First-principles data

| Crystal | Symmetry | Case | Functional | Remark | Result |
|---|---|---|---|---|---|
| YCoAl | Pnma | (101) surface | RPBE | - | ΔE_ads of undissociated N₂ at the RPBE level -1.08 eV |
| SrPbMnCl6 | P-31c | - | HSE | - | theoretical VBM–CBM gap 4.7 eV |
| YbReN₃ | C2/c | - | r²SCAN | - | E above hull 0.0 meV atom⁻¹; cohesive energy (E_coh) 5.58 eV/atom; crystallographic density Dx 8.98 g/cm^3; DFT+SOC formation energy -0.790 eV/atom |
| Pb₂TiO₃(TeO₃) | R3 | - | HSE | - | theoretical VBM–CBM gap 3.9 eV |
| GaAlP2 | R3m | Ga vacancy, in the growth that favours it most | r2SCAN with HSE06 band edges | further charges may be stable | formation energy in the +3 charge state with the Fermi level at the valence band maximum 1.99 eV; formation energy in the +2 charge state with the Fermi level at the valence band maximum 2.09 eV; formation energy in the +1 charge state with the Fermi level at the valence band maximum 2.44 eV; formation energy in the 0 charge state with the Fermi level at the valence band maximum 3.88 eV; formation energy in the -1 charge state with the Fermi level at the valence band maximum 4.56 eV; formation energy in the -2 charge state with the Fermi level at the valence band maximum 5.81 eV |
| CaRh₂GaSn | P4/nmm | - | r²SCAN | - | width of the energy range where the principal components of Re ε differ in sign 0.00 eV; average interband ε₂ between 800 and 2500 nm 37 |
| PbMgMnCl₆ | P3̄1c | - | HSE | - | magnitude of the largest Mn magnetic moment within atomic spheres 4.49 Bohr magnetons |
| MgWB4 | P6/mmm | - | r²SCAN | metallic, and in good metals electrons carry most of the heat | B/G 1.12; longitudinal speed of sound 7.94 km s⁻¹; speed of sound (transverse waves) 5.07 km s⁻¹; average elastic wave velocity vm 5.57 km s⁻¹; Debye characteristic temperature 796 K; minimal lattice thermal conductivity (k_min) 2.3 W m⁻¹ K⁻¹ |
| AgTe₂ | Pnnm | - | r2SCAN+rVV10 | - | volume-normalized absorption cross section of a small nanosphere in water (400–700 nm) 20 μm²/μm³; volume-normalized absorption cross section of a small nanosphere in water (700–1350 nm) 14 μm²/μm³ |
| B2 CsI | - | - | r2SCAN shifted to the HSE06 gap+SOC | - | photon energy at which the direct absorption coefficient reaches 10 μm⁻¹ 5.26 eV; direct-transition absorption coefficient α(589 nm) 0.00 per μm; η_max of an ideal 0.5 μm thick solar cell (direct transitions only) 0.0 % |
| bixbyite In₂O₃ | - | - | GGA-PBEsol | doubtful | static dielectric constant κ 11 |
| tetragonal NbRu | - | - | WC | - | density of states within about 0.4 eV of the Fermi energy 1.112 states/eV per atom |